DFT-PBEsol gives Mg4Ta2O9 in P3c1 a volume of the conventional unit cell of 323.3 Å³, a number of formula units Z of 2 and a volume per atom of 10.78 Å³.
DFT-PBE gives MnFe₆Pd in #123 a conventional cell volume of 99.25 Å³, a number of atoms in the cell of 8 and a volume per atom of 12.41 Å³.
r2SCAN+rVV10 gives NH₄GeH₂Cl in #2 a volume of the unit cell of 201.2 Å³ and a number of formula units Z of 2.
DFT-r2SCAN predicts that Pb3Ru3O10 in P-3m1 has a unit-cell volume (64 atoms) of 822.4 Å³.
DFT-PBEsol predicts that cubic perovskite PbGeO₃ has a volume of the conventional unit cell (Z = 1) of 56.67 Å³ and a volume per atom of 11.33 Å³.
PET-MAD-S 1.6 (machine-learned potential) predicts that diamond-cubic Ge has a cell volume V (8 atoms) of 184.0 Å³.
SevenNet-0+D3(BJ) (machine-learned potential) gives WMo3S4Te4 in P-6m2 a cell volume V of 250.1 Å³ and a number of formula units Z of 1.
DFT-r2SCAN predicts that HfGeSe in #129 has a volume of the conventional unit cell (6 atoms) of 113.0 Å³.